DFT results

Sn3PtS6Se2 in Cm, #8 was studied in PBE+D3(BJ), where its unit cell volume (Z = 2) equals 529.0 Å³.
ZrRuSi in P-62m, #189 was studied in MACE-MPA-0 (machine-learned potential), where its volume of the unit cell equals 145.4 Å³ and its number of atoms in the cell equals 9.
Within r2SCAN, Sc2InAlN4 in P3m1, #156 is found to have a unit-cell volume (8 atoms) of 109.2 Å³ and a volume per atom of 13.65 Å³.
Within PBEsol, TiPdGeSi in Pmn21, #31 is found to have a volume of the unit cell of 118.8 Å³ and a number of atoms in the cell of 8.
Within r2SCAN+rVV10, LaBi2I4Br in P21/m, #11 is found to have a volume of the unit cell of 628.0 Å³ and a number of formula units Z of 2.
Within LDA, Mg2GeSe4 in I-42m, #121 is found to have a unit cell volume (14 atoms) of 366.0 Å³ and a volume per atom of 26.14 Å³.
Within PBE+D3, trirutile cobalt tantalate (remark: D3 may have made this false) is found to have a unit cell volume of 209.2 Å³, a number of formula units Z of 2 and a volume per atom of 11.62 Å³.
Na2LiSc3S6 in P2/m, #10 was studied in PBE, where its unit cell volume (12 atoms) equals 223.6 Å³ and its volume per atom equals 18.64 Å³.
nitryl chloride in P21, #4 was studied in optB86b-vdW, where its conventional cell volume (Z = 2) equals 141.1 Å³ and its volume per atom equals 17.64 Å³.
TiTaMoIr in F-43m, #216 was studied in r2SCAN, where its unit-cell volume (Z = 4) equals 250.7 Å³.
Zn3GaAlN4 in Cc was studied in PET-OMAD-S+D3(BJ) (machine-learned potential), where its unit-cell volume (36 atoms) equals 498.2 Å³.
KAg2BS3 in C2/c, #15 was studied in r2SCAN+rVV10, where its volume of the conventional unit cell (Z = 4) equals 579.0 Å³ and its volume per atom equals 20.68 Å³.
Y2SiCl2 in P-3m1 was studied in r2SCAN+rVV10, where its volume of the unit cell equals 130.3 Å³, its number of formula units Z equals 1 and its volume per atom equals 26.07 Å³.
Within r2SCAN, KAuPb in P63/mmc, #194 is found to have a unit cell volume of 176.0 Å³ and a number of atoms in the cell of 6.
Within GFN1-xTB (tight binding), spinel ZnGa2O4 in Fd-3m is found to have a conventional cell volume (56 atoms) of 654.4 Å³.
URuB4 in Cmmm, #65 was studied in r2SCAN+rVV10, where its cell volume (24 atoms) equals 238.9 Å³.